We ran r²SCAN on BaNi3Sn2 (space group P63/mmc) and found that its interband imaginary permittivity ε″ at 3 eV is 8.5 and its interband imaginary permittivity ε″ at 5 eV is 7.4.

We ran r²SCAN on BaMgAuZn2 (space group Imm2) and found that its interband imaginary permittivity ε″ at 3 eV is 7.8 and its interband imaginary permittivity ε″ at 5 eV is 4.0.

When monoclinic Bi2Pd8As (space group C2/m) is calculated with r²SCAN, the interband imaginary permittivity ε″ at 0.5 eV is 70, the interband imaginary permittivity ε″ at 0.75 eV is 53, the interband imaginary permittivity ε″ at 1 eV is 41, the interband imaginary permittivity ε″ at 1.25 eV is 30, the interband imaginary permittivity ε″ at 1.5 eV is 25 and the interband imaginary permittivity ε″ at 2 eV is 19.

When tetragonal Cu4Zr2As5 (space group I4/mmm) is calculated with r²SCAN, the interband imaginary permittivity ε″ at 0.5 eV is 51, the interband imaginary permittivity ε″ at 0.75 eV is 47, the interband imaginary permittivity ε″ at 1 eV is 42, the interband imaginary permittivity ε″ at 1.25 eV is 31, the interband imaginary permittivity ε″ at 1.5 eV is 29 and the interband imaginary permittivity ε″ at 2 eV is 20.

When hexagonal InAgPd3Sr (space group P-6m2) is calculated with r²SCAN, the interband imaginary permittivity ε″ at 3 eV is 7.4 and the interband imaginary permittivity ε″ at 5 eV is 4.0.

When orthorhombic Ga5Pt3Ba (space group Cmcm) is calculated with r²SCAN, the interband imaginary permittivity ε″ at 0.5 eV is 63, the interband imaginary permittivity ε″ at 0.75 eV is 47, the interband imaginary permittivity ε″ at 1 eV is 39, the interband imaginary permittivity ε″ at 1.25 eV is 29, the interband imaginary permittivity ε″ at 1.5 eV is 21 and the interband imaginary permittivity ε″ at 2 eV is 12.

When tetragonal Zn2Cu5Ge (space group I4/mmm) is calculated with r²SCAN, the interband imaginary permittivity ε″ at 3 eV is 9.7 and the interband imaginary permittivity ε″ at 5 eV is 6.6.

When rhombohedral Co2HfThH6 (space group R-3m) is calculated with r²SCAN, the interband imaginary permittivity ε″ at 0.5 eV is 9.9, the interband imaginary permittivity ε″ at 0.75 eV is 14, the interband imaginary permittivity ε″ at 1 eV is 12, the interband imaginary permittivity ε″ at 1.25 eV is 7.7, the interband imaginary permittivity ε″ at 1.5 eV is 7.7 and the interband imaginary permittivity ε″ at 2 eV is 9.3.

When tetragonal CuRh3La2Si4 (space group P-4m2) is calculated with r²SCAN, the interband imaginary permittivity ε″ at 0.5 eV is 98, the interband imaginary permittivity ε″ at 0.75 eV is 56, the interband imaginary permittivity ε″ at 1 eV is 36, the interband imaginary permittivity ε″ at 1.25 eV is 25, the interband imaginary permittivity ε″ at 1.5 eV is 14 and the interband imaginary permittivity ε″ at 2 eV is 12.

When La5SbTe4 (space group I4/mmm) is calculated with r²SCAN+rVV10, the interband imaginary permittivity ε″ at 3 eV is 4.3 and the interband imaginary permittivity ε″ at 5 eV is 9.6.

When monoclinic PdSbAs2 (space group C2/m) is calculated with r²SCAN, the interband imaginary permittivity ε″ at 3 eV is 17 and the interband imaginary permittivity ε″ at 5 eV is 6.7.

We ran r²SCAN on tetragonal PdNbTi2 (space group P4/mmm) and found that its interband imaginary permittivity ε″ at 3 eV is 16 and its interband imaginary permittivity ε″ at 5 eV is 10.